Calculated properties

Q: What does DFT (r2SCAN) give for Be₂BPN₄ (space group I4̄) (temperature: 300)?
A: The r2SCAN BTE lattice thermal conductivity along c at 300 K is 279.01 W m⁻¹ K⁻¹.

Task: estimate the DFT (r2SCAN) result for intermetallic TaMo₅ (space group Cmmm) (remark: metallic, and in good metals electrons carry most of the heat).
Answer: κe (Wiedemann–Franz, 300 K) 120 W m⁻¹ K⁻¹, bulk/shear modulus ratio 2.17, longitudinal sound velocity 6.08 km/s, sound velocity vT (shear mode) 3.25 km/s, Debye sound velocity vD 3.63 km/s, Debye characteristic temperature 429 K and amorphous limit of the lattice thermal conductivity 1.1 W m⁻¹ K⁻¹

Q: What does hybrid DFT (HSE06) give for K₃Ba₆SbP₂O₃ (space group C2/m)?
A: The calculated Eg is 1.13 eV.

Task: estimate the PET-OMAD-S (machine-learned potential) result for intermetallic Ca₃InPd₄ (space group Im3̄m).
Answer: G_Hill 22.75 GPa, E_VRH 61.97 GPa, highest Γ-point phonon frequency of the simulation cell 236.7 1/cm, ΔE_mix vs. Pm3̄m CaPd and Pm3̄m InPd -39.33 meV/atom, polycrystalline Poisson's ratio ν (Hill average) 0.362 and polycrystalline P-wave velocity 3.852 km/s

Task: estimate the AM05 result for Sr4SbNBr2 (space group P21/m).
Answer: electron effective mass 0.23 mₑ

Task: estimate the r2SCAN+rVV10 shifted to the HSE06 gap result for RbAgPu₂Br₈ (rubidium silver plutonium bromide) (space group P2/m).
Answer: n (λ = 589 nm, E at 39° to a) 1.79, refractive index along the b axis at 589 nm 1.87 and refractive index at 589 nm at 43° to the c axis 1.92

Q: What does r2SCAN+rVV10 give for BaSrSeS (space group R3m)?
A: The modulus of the sulfur nuclear quadrupole coupling e²Qq/h is 0.834 MHz and the highest S NQR frequency is 0.417 MHz.

Task: estimate the HISS result for ordered Zn₀.₂₅Mg₀.₇₅ (space group P6̄m2) (remark: without LO-TO splitting).
Answer: highest Γ-point phonon frequency 249 1/cm

Q: What does DFT (r2SCAN) give for La3GaTe6 (space group Cmc21)?
A: The volume is 36.5 Å³/atom.

Q: What does DFT (r2SCAN) give for intermetallic Co₄Ni₂Ir₃ (space group C2/m)?
A: The shortest Co–Co bond length is 2.43 angstrom and the first-neighbor distance r(Ni–Ir) is 2.50 angstrom.

Task: estimate the DFT (PBEsol) result for intermetallic Sc₂Au₃Ag (space group P4mm).
Answer: bulk modulus 129 GPa

Task: estimate the DFT (r2SCAN) result for KCoVS3 (space group P21/m).
Answer: μ_Co 2.04 μB and μ_V -1.34 μB